Task: estimate the r2SCAN meta-GGA result for CuIr2Sr2 (space group Immm).
Answer: shear modulus 38 GPa and Young's modulus 101 GPa

Task: estimate the DFT (PBEsol) result for V5Ti (space group P-1).
Answer: shear modulus 53 GPa and Young's modulus 145 GPa

Task: estimate the r2SCAN meta-GGA result for Sc2Sr3O6 (space group I4/mmm).
Answer: shear modulus 55 GPa and Young's modulus 141 GPa

Q: What does r2SCAN+rVV10 give for Sn2Rb2O3 (space group I213)?
A: The shear modulus is 17 GPa and the Young's modulus is 43 GPa.

Q: What does r2SCAN+rVV10 give for MoOF4 (space group P21/c)?
A: The shear modulus is 9.7 GPa, the Young's modulus is 24.5 GPa, the Poisson ratio is 0.26, the density is 3.71 g/cm³, the hydrostatic bulk modulus is 16.8 GPa and the universal anisotropy index is 0.26.

Q: What does r2SCAN+rVV10 give for AgCs2P (space group Cmcm)?
A: The shear modulus is 8.3 GPa, the Young's modulus is 22.1 GPa, the Poisson ratio is 0.34, the density is 4.97 g/cm³, the hydrostatic bulk modulus is 22.2 GPa and the universal anisotropy index is 3.7.

Q: What does r2SCAN meta-GGA give for Nb2Rh3In (space group P4/mmm)?
A: The shear modulus is 79.1 GPa, the Young's modulus is 211 GPa, the Poisson ratio is 0.33, the density is 10.6 g/cm³, the hydrostatic bulk modulus is 209 GPa and the universal anisotropy index is 0.31.

Task: estimate the r2SCAN meta-GGA result for Ni9CeSi2 (space group I41/amd).
Answer: shear modulus 78.8 GPa, Young's modulus 208 GPa, Poisson ratio 0.32, density 8.34 g/cm³, hydrostatic bulk modulus 193 GPa and universal anisotropy index 0.02

Task: estimate the r2SCAN meta-GGA result for CaTi2O5 (space group Pbam).
Answer: shear modulus 69.3 GPa, Young's modulus 179 GPa, Poisson ratio 0.29, density 3.80 g/cm³, hydrostatic bulk modulus 137 GPa and universal anisotropy index 0.40

Q: What does r2SCAN meta-GGA give for Al3Fe3Mn2 (space group Immm)?
A: The shear modulus is 45 GPa and the Young's modulus is 119 GPa.

Task: estimate the r2SCAN meta-GGA result for Sr6Bi2O11 (space group P1).
Answer: shear modulus 42.2 GPa, Young's modulus 109 GPa, Poisson ratio 0.29, density 6.00 g/cm³, hydrostatic bulk modulus 87.0 GPa and universal anisotropy index 0.17

Task: estimate the r2SCAN meta-GGA result for NaKS (space group Pnma).
Answer: shear modulus 16.9 GPa, Young's modulus 42.2 GPa, Poisson ratio 0.25, density 2.09 g/cm³, hydrostatic bulk modulus 27.3 GPa and universal anisotropy index 0.29

Task: estimate the r2SCAN+U result for Co2Fe3Ti(PO4)6 (space group R3).
Answer: shear modulus 48.7 GPa, Young's modulus 130 GPa, Poisson ratio 0.34, density 3.49 g/cm³, hydrostatic bulk modulus 129 GPa and universal anisotropy index 0.57

Q: What does r2SCAN meta-GGA give for Ti8C2N3 (space group C2/m)?
A: The shear modulus is 111 GPa, the Young's modulus is 278 GPa, the Poisson ratio is 0.26, the density is 4.84 g/cm³, the hydrostatic bulk modulus is 191 GPa and the universal anisotropy index is 0.39.

Task: estimate the r2SCAN+rVV10 result for Cr4K4Te7Se (space group P3m1).
Answer: shear modulus 25 GPa and Young's modulus 63 GPa

Task: estimate the r2SCAN meta-GGA result for SnZnAg6 (space group Amm2).
Answer: shear modulus 21 GPa and Young's modulus 59 GPa

Q: What does r2SCAN meta-GGA give for sodium yttrium oxide (NaYO2) (space group C2/c)?
A: The shear modulus is 64.5 GPa, the Young's modulus is 160 GPa, the Poisson ratio is 0.24, the density is 4.40 g/cm³, the hydrostatic bulk modulus is 95.3 GPa and the universal anisotropy index is 0.60.

Task: estimate the r2SCAN+rVV10 result for In3AsTeSe2 (space group Cm).
Answer: shear modulus 16.9 GPa, Young's modulus 43.1 GPa, Poisson ratio 0.27, density 5.39 g/cm³, hydrostatic bulk modulus 31.5 GPa and universal anisotropy index 1.1

Task: estimate the r2SCAN meta-GGA result for Ag3Y3La2 (space group Immm).
Answer: shear modulus 17.3 GPa, Young's modulus 46.8 GPa, Poisson ratio 0.35, density 6.64 g/cm³, hydrostatic bulk modulus 51.4 GPa and universal anisotropy index 0.48

Q: What does r2SCAN meta-GGA give for scandium(III) selenide (Sc2Se3) (space group C2/c)?
A: The shear modulus is 37.3 GPa, the Young's modulus is 91.2 GPa, the Poisson ratio is 0.22, the density is 4.49 g/cm³, the hydrostatic bulk modulus is 53.9 GPa and the universal anisotropy index is 0.32.
In experiments on Sc2Se3 (Sc2S3 type, orthorhombic, Fddd), the density is 4.55 g/cm³ (298 K).

Q: What does r2SCAN meta-GGA give for CaMgGa2 (space group Pnma)?
A: The shear modulus is 31.0 GPa, the Young's modulus is 76.0 GPa, the Poisson ratio is 0.23, the density is 3.70 g/cm³, the hydrostatic bulk modulus is 45.9 GPa and the universal anisotropy index is 0.43.

Q: What does r2SCAN meta-GGA give for CoTiZr (space group P4/nmm)?
A: The shear modulus is 42.9 GPa, the Young's modulus is 117 GPa, the Poisson ratio is 0.36, the density is 6.52 g/cm³, the hydrostatic bulk modulus is 141 GPa and the universal anisotropy index is 0.54.

Q: What does DFT (PBEsol) give for CuAu-I-type RhMn?
A: The shear modulus is 147 GPa and the Young's modulus is 361 GPa.

Q: What does r2SCAN meta-GGA give for Fe2LaSiC (space group Cmcm)?
A: The shear modulus is 53 GPa and the Young's modulus is 138 GPa.

Q: What does r2SCAN meta-GGA give for Ga2Mn2LuC (space group P4/mmm)?
A: The shear modulus is 72.6 GPa and the Young's modulus is 181 GPa.

Task: estimate the r2SCAN+U+rVV10 result for C7H10CoN2O11 (space group P-1).
Answer: shear modulus 12.0 GPa, Young's modulus 31.2 GPa, Poisson ratio 0.30, density 2.11 g/cm³, hydrostatic bulk modulus 23.5 GPa and universal anisotropy index 4.1

Q: What does r2SCAN meta-GGA give for SnTi2O6 (space group P-31m) (nonmagnetic calculation)?
A: The shear modulus is 119 GPa and the Young's modulus is 299 GPa.

Q: What does r2SCAN meta-GGA give for Ba3Zn2Ga2 (space group C2/m)?
A: The shear modulus is 8.4 GPa, the Young's modulus is 22.5 GPa, the Poisson ratio is 0.35, the density is 5.00 g/cm³, the hydrostatic bulk modulus is 23.0 GPa and the universal anisotropy index is 2.3.

Task: estimate the r2SCAN meta-GGA result for CoAl3 (space group Cmcm).
Answer: shear modulus 85.4 GPa, Young's modulus 209 GPa, Poisson ratio 0.22, density 4.26 g/cm³, hydrostatic bulk modulus 123 GPa and universal anisotropy index 0.46

Task: estimate the r2SCAN meta-GGA result for MgAu6Sn (space group P4/mmm).
Answer: shear modulus 9.6 GPa, Young's modulus 28.0 GPa, Poisson ratio 0.46, density 15.1 g/cm³, hydrostatic bulk modulus 115 GPa and universal anisotropy index 1.5

Task: estimate the r2SCAN meta-GGA result for Pd4CaSi2 (space group P42/mnm).
Answer: shear modulus 47.3 GPa, Young's modulus 128 GPa, Poisson ratio 0.35, density 7.58 g/cm³, hydrostatic bulk modulus 141 GPa and universal anisotropy index 0.51

Q: What does r2SCAN meta-GGA give for Al3MgCa (space group I-4m2)?
A: The shear modulus is 40.9 GPa, the Young's modulus is 98.1 GPa, the Poisson ratio is 0.20, the density is 2.17 g/cm³, the hydrostatic bulk modulus is 54.1 GPa and the universal anisotropy index is 0.17.